Computed values

We ran r²SCAN+U on BaV$_3$O$_8$ [P$\bar{1}$, no. 2] and found that its 11 component of the elastic stiffness tensor in Voigt notation is 134 GPa, its 12 component of the elastic stiffness tensor in Voigt notation is 30.0 GPa, its 13 component of the elastic stiffness tensor in Voigt notation is 32.7 GPa, its 22 component of the elastic stiffness tensor in Voigt notation is 122 GPa, its 23 component of the elastic stiffness tensor in Voigt notation is 32.2 GPa and its 33 component of the elastic stiffness tensor in Voigt notation is 58.9 GPa.
We ran r²SCAN+U on SrNiCo$_2$F$_8$ [P2/m, no. 10] and found that its 11 component of the elastic stiffness tensor in Voigt notation is 67.9 GPa, its 12 component of the elastic stiffness tensor in Voigt notation is 52.6 GPa, its 13 component of the elastic stiffness tensor in Voigt notation is 50.7 GPa, its 22 component of the elastic stiffness tensor in Voigt notation is 158 GPa, its 23 component of the elastic stiffness tensor in Voigt notation is 50.4 GPa and its 33 component of the elastic stiffness tensor in Voigt notation is 86.0 GPa.
We ran DFT-r2SCAN on LaPdAl$_2$ [Cmcm, no. 63] and found that its 11 component of the elastic stiffness tensor in Voigt notation is 160 GPa, its 12 component of the elastic stiffness tensor in Voigt notation is 49.4 GPa, its 13 component of the elastic stiffness tensor in Voigt notation is 74.6 GPa, its 22 component of the elastic stiffness tensor in Voigt notation is 113 GPa, its 23 component of the elastic stiffness tensor in Voigt notation is 45.9 GPa and its 33 component of the elastic stiffness tensor in Voigt notation is 128 GPa.
We ran DFT-r2SCAN on Y$_5$Al$_2$Sb [I4/mcm, no. 140] and found that its 11 component of the elastic stiffness tensor in Voigt notation is 115 GPa, its 12 component of the elastic stiffness tensor in Voigt notation is 24.2 GPa, its 13 component of the elastic stiffness tensor in Voigt notation is 52.4 GPa, its 33 component of the elastic stiffness tensor in Voigt notation is 55.9 GPa, its 44 component of the elastic stiffness tensor in Voigt notation is 42.7 GPa and its 66 component of the elastic stiffness tensor in Voigt notation is 31.1 GPa.
We ran DFT-r2SCAN on K$_2$PbRh$_2$O$_6$ [C2/m, no. 12] and found that its 44 component of the elastic stiffness tensor in Voigt notation is 32.6 GPa, its 55 component of the elastic stiffness tensor in Voigt notation is 20.9 GPa, its 66 component of the elastic stiffness tensor in Voigt notation is 70.2 GPa, its 15 component of the elastic stiffness tensor in Voigt notation is -7.8 GPa, its 25 component of the elastic stiffness tensor in Voigt notation is 13.2 GPa and its 35 component of the elastic stiffness tensor in Voigt notation is 5.3 GPa.
We ran r²SCAN+rVV10 on C$_{17}$H$_{22}$N$_2$O$_2$ [P1, no. 1] and found that its 44 component of the elastic stiffness tensor in Voigt notation is 5.0 GPa, its 55 component of the elastic stiffness tensor in Voigt notation is 9.7 GPa, its 66 component of the elastic stiffness tensor in Voigt notation is 9.2 GPa, its 14 component of the elastic stiffness tensor in Voigt notation is -1.7 GPa, its 15 component of the elastic stiffness tensor in Voigt notation is -0.9 GPa and its 16 component of the elastic stiffness tensor in Voigt notation is -1.5 GPa.
We ran r²SCAN+U on MgCoP$_4$O$_{12}$ [C2/c, no. 15] and found that its 44 component of the elastic stiffness tensor in Voigt notation is 68.1 GPa, its 55 component of the elastic stiffness tensor in Voigt notation is 43.7 GPa, its 66 component of the elastic stiffness tensor in Voigt notation is 46.1 GPa, its 15 component of the elastic stiffness tensor in Voigt notation is 3.7 GPa, its 25 component of the elastic stiffness tensor in Voigt notation is -5.4 GPa and its 35 component of the elastic stiffness tensor in Voigt notation is 1.2 GPa.
When InCrO3 [Pnma] is calculated with r²SCAN+U, the 44 component of the elastic stiffness tensor in Voigt notation is 84.9 GPa, the 55 component of the elastic stiffness tensor in Voigt notation is 112 GPa and the 66 component of the elastic stiffness tensor in Voigt notation is 93.6 GPa.
We ran r²SCAN+rVV10 on SrMnBi$_2$ [I4/mmm, no. 139] and found that its 11 component of the elastic stiffness tensor in Voigt notation is 86.0 GPa, its 12 component of the elastic stiffness tensor in Voigt notation is 28.6 GPa, its 13 component of the elastic stiffness tensor in Voigt notation is 21.6 GPa, its 33 component of the elastic stiffness tensor in Voigt notation is 49.1 GPa, its 44 component of the elastic stiffness tensor in Voigt notation is 25.5 GPa and its 66 component of the elastic stiffness tensor in Voigt notation is 40.3 GPa.
When C10H11CdNO8 [#2] is calculated with r²SCAN+rVV10, the 24 component of the elastic stiffness tensor in Voigt notation is -5.8 GPa, the 25 component of the elastic stiffness tensor in Voigt notation is -1.7 GPa, the 26 component of the elastic stiffness tensor in Voigt notation is 13.9 GPa, the 34 component of the elastic stiffness tensor in Voigt notation is 0.4 GPa, the 35 component of the elastic stiffness tensor in Voigt notation is 5.8 GPa and the 36 component of the elastic stiffness tensor in Voigt notation is 1.3 GPa.
We ran r²SCAN+rVV10 on K$_3$WOS$_3$Cl [Pca2$_1$, no. 29] and found that its 11 component of the elastic stiffness tensor in Voigt notation is 40.3 GPa, its 12 component of the elastic stiffness tensor in Voigt notation is 13.5 GPa, its 13 component of the elastic stiffness tensor in Voigt notation is 12.5 GPa, its 22 component of the elastic stiffness tensor in Voigt notation is 40.2 GPa, its 23 component of the elastic stiffness tensor in Voigt notation is 13.8 GPa and its 33 component of the elastic stiffness tensor in Voigt notation is 42.0 GPa.
When Ca$_2$NiCuGa [Imm2, no. 44] is calculated with DFT-r2SCAN, the 11 component of the elastic stiffness tensor in Voigt notation is 116 GPa, the 12 component of the elastic stiffness tensor in Voigt notation is 34.2 GPa, the 13 component of the elastic stiffness tensor in Voigt notation is 56.0 GPa, the 22 component of the elastic stiffness tensor in Voigt notation is 85.1 GPa, the 23 component of the elastic stiffness tensor in Voigt notation is 28.4 GPa and the 33 component of the elastic stiffness tensor in Voigt notation is 94.4 GPa.
We ran DFT-r2SCAN on KCr$_3$S$_5$ [C2/m, no. 12] and found that its 11 component of the elastic stiffness tensor in Voigt notation is 73.3 GPa, its 12 component of the elastic stiffness tensor in Voigt notation is 24.4 GPa, its 13 component of the elastic stiffness tensor in Voigt notation is 40.0 GPa, its 22 component of the elastic stiffness tensor in Voigt notation is 145 GPa, its 23 component of the elastic stiffness tensor in Voigt notation is 39.4 GPa and its 33 component of the elastic stiffness tensor in Voigt notation is 118 GPa.
When YNiPt [Imma] is calculated with DFT-r2SCAN, the 44 component of the elastic stiffness tensor in Voigt notation is 70.4 GPa, the 55 component of the elastic stiffness tensor in Voigt notation is 78.7 GPa and the 66 component of the elastic stiffness tensor in Voigt notation is 55.3 GPa.
We ran r²SCAN+rVV10 on Bi(NO3)(SeO3) [C2/c] and found that its 46 component of the elastic stiffness tensor in Voigt notation is -3.0 GPa.
When Sr$_2$YRh$_4$Sb$_3$ [P$\bar{4}$m2, no. 115] is calculated with DFT-r2SCAN, the 11 component of the elastic stiffness tensor in Voigt notation is 138 GPa, the 12 component of the elastic stiffness tensor in Voigt notation is 62.8 GPa, the 13 component of the elastic stiffness tensor in Voigt notation is 85.4 GPa, the 33 component of the elastic stiffness tensor in Voigt notation is 146 GPa, the 44 component of the elastic stiffness tensor in Voigt notation is 29.7 GPa and the 66 component of the elastic stiffness tensor in Voigt notation is 39.3 GPa.